DFT results

monoclinic ordered Sn0.25Ge0.75Se0.25Te0.75 [Pm, monoclinic] by r²SCAN+rVV10+SOC → ΔEf -0.09 eV atom⁻¹
zincblende cadmium(II) selenide [F-43m, cubic] by PBE0 → ΔEf -0.77 eV atom⁻¹ [observed: CdSe (α, P63mc): formation enthalpy = -143.8 kJ/mol (298.15 K, second law evaluation, transpiration vapour pressure)]
tetragonal Au5Ag [P4/mmm, tetragonal] by optB88-vdW (remark: doubtful: it includes the strain energy of another functional's geometry) → ΔEf -0.01 eV atom⁻¹
orthorhombic zinc silicon nitride [Pna21, orthorhombic] by r²SCANh → ΔEf -0.99 eV atom⁻¹
hexagonal TiTa2B6 [P6/mmm, hexagonal] by DFT (r2SCAN) → ΔEf -0.86 eV atom⁻¹
SrCa3Sb4S8F4 [P1] by r²SCAN+rVV10 → ΔEf -1.96 eV atom⁻¹
TiPd4Al3 [R-3m] by DFT (r2SCAN) → ΔEf -0.81 eV atom⁻¹
BaGa2PbO6 [R-3] by DFT-LDA → ΔEf -2.14 eV atom⁻¹
tetragonal Cu4WO5 [I-4, tetragonal] by r²SCAN+rVV10 → ΔEf -1.13 eV atom⁻¹
tetragonal In2TeS2 [I41md, tetragonal] by r²SCAN+rVV10 → ΔEf -0.62 eV atom⁻¹
tetragonal MgMnSn [P4/nmm, tetragonal] by AM05 → ΔEf 0.01 eV atom⁻¹
rhombohedral Nd7AsBr12 [R-3, rhombohedral] by r²SCAN+rVV10 → ΔEf -1.96 eV atom⁻¹
monoclinic NiTi3N4 [P21/m, monoclinic] by DFT (r2SCAN) → ΔEf -1.40 eV atom⁻¹
Zr3Mo [Immm] by hybrid DFT (HSE06) → ΔEf 0.02 eV atom⁻¹
monoclinic copper(II) sulphide [C2/m, monoclinic] by RPA@r²SCAN → ΔEf -0.25 eV atom⁻¹ [observed: CuS (covellite, P63/mmc): formation enthalpy = -53.1 kJ/mol (298.15 K)]
UN [Fm-3m] by r²SCANh → ΔEf -1.67 eV atom⁻¹ [observed: formation enthalpy = -70.7 kcal/mol (NaCl type, 298 K)]
monoclinic Zr3Se5 [P21, monoclinic] by r²SCAN+rVV10 → ΔEf -1.59 eV atom⁻¹
tetragonal AuGaAl [P4/nmm, tetragonal] by DFT (r2SCAN) → ΔEf -0.36 eV atom⁻¹
rhombohedral YFe3 [R-3m, rhombohedral] by DFT (PBE) → ΔEf -0.07 eV atom⁻¹
rhombohedral YBiCr2O6 [R3, rhombohedral] by r²SCAN+U → ΔEf -2.50 eV atom⁻¹
trigonal KLiTeI6 [P312, trigonal] by r²SCAN+rVV10 → ΔEf -0.72 eV atom⁻¹
ZrV2O6 [Cm] by r²SCAN+U → ΔEf -2.86 eV atom⁻¹
1T-nickel ditelluride [P-3m1, trigonal] by DFT (r2SCAN) → ΔEf -0.23 eV atom⁻¹ [observed: formation enthalpy = -21 kcal/mol (298 K)]
orthorhombic Ba3AgF7 [Cmcm, orthorhombic] by DFT (r2SCAN) → ΔEf -3.55 eV atom⁻¹